Calculated properties

compound & space group & case & method & γ$_{surf}$ [J/m^2] \\
\hline
(0 1 0)-oriented NaLi$_2$AsO$_4$ surface & Pmn2$_1$ & d$_{slab}$ = 10.4 Å & HSE06 hybrid DFT & 0.4 \\
Hg2CdS3 & Cc & (010) surface & r2SCAN meta-GGA & 0.3 \\
(0 1 1)-oriented U$_8$NbMo$_2$Tc surface & Pmmm & - & r2SCAN+rVV10 & 2.5 \\
CaY2Se4 & Imma & (110) surface, 11.6 Å film & r2SCAN+rVV10 & 0.6 \\